{"formula": "B3InO6", "sg": "C2", "xc": "DFT-r2SCAN", "main component Vzz of the EFG tensor at In [×10²¹ V/m²]": -6.11, "electric field gradient asymmetry η at the indium nucleus": 0.56, "magnitude of the In quadrupole coupling constant [MHz]": 114, "highest pure quadrupole resonance frequency of indium [MHz]": 18.5}